Q: What does r2SCAN+rVV10 give for amorphous 69SiO$_2$-31CaO (mol%) (remark: a learned potential made the glass)?
A: The optical dielectric constant is 2.42 and the zero-frequency dielectric constant is 6.22.

Q: What does r2SCAN+rVV10 give for amorphous 28.1Al$_2$O$_3$-15.8B$_2$O$_3$-28.8CaO-27.3SiO$_2$ (mol%) (remark: a learned potential made the glass)?
A: The optical dielectric constant is 2.60 and the zero-frequency dielectric constant is 7.36.

Q: What does r2SCAN+rVV10 give for amorphous 87SiO$_2$-9.3CaO-3.6B$_2$O$_3$ (mol%) (remark: a learned potential made the glass)?
A: The optical dielectric constant is 2.24 and the zero-frequency dielectric constant is 4.64.

Task: estimate the r2SCAN+rVV10 result for amorphous 78.7HfO$_2$-14.9TiO$_2$-6.4La$_2$O$_3$ (mol%) (remark: a learned potential made the glass).
Answer: optical dielectric constant 4.47 and zero-frequency dielectric constant 22.4

Task: estimate the r2SCAN+rVV10 result for amorphous 62Ta$_2$O$_5$-24Nb$_2$O$_5$-14La$_2$O$_3$ (mol%) (remark: a learned potential made the glass).
Answer: optical dielectric constant 4.26 and zero-frequency dielectric constant 21.7

Task: estimate the r2SCAN+rVV10 result for amorphous 84Al$_2$O$_3$-16Nb$_2$O$_5$ (mol%) (remark: a learned potential made the glass).
Answer: optical dielectric constant 3.29 and zero-frequency dielectric constant 11.6

Q: What does r2SCAN+rVV10 give for amorphous Sn66Hf18In16 oxide (remark: a learned potential made the glass)?
A: The optical dielectric constant is 4.32 and the zero-frequency dielectric constant is 16.0.

Task: estimate the r2SCAN+rVV10 result for amorphous Si$_{0.81}$La$_{0.14}$Al$_{0.05}$O$_{0.655}$N$_{0.833}$ (remark: a learned potential made the glass).
Answer: optical dielectric constant 3.63 and zero-frequency dielectric constant 9.80

Task: estimate the r2SCAN+rVV10 result for amorphous 50HfO$_2$-27WO$_3$-23BaO (mol%) (remark: a learned potential made the glass).
Answer: optical dielectric constant 3.72 and zero-frequency dielectric constant 15.4

Task: estimate the r2SCAN+rVV10 result for amorphous 90.7TiO$_2$-9.3Bi$_2$O$_3$ (mol%) (remark: a learned potential made the glass).
Answer: optical dielectric constant 5.74 and zero-frequency dielectric constant 35.7

Task: estimate the r2SCAN+rVV10 result for amorphous 48.9SiO$_2$-23.7Nb$_2$O$_5$-20.1Ta$_2$O$_5$-7.2PbO (mol%) (remark: a learned potential made the glass).
Answer: optical dielectric constant 3.56 and zero-frequency dielectric constant 13.2

Task: estimate the r2SCAN+rVV10 result for amorphous 60.1SiO$_2$-16.8La$_2$O$_3$-13.3Nb$_2$O$_5$-9.8Bi$_2$O$_3$ (mol%) (remark: a learned potential made the glass).
Answer: optical dielectric constant 3.50 and zero-frequency dielectric constant 15.1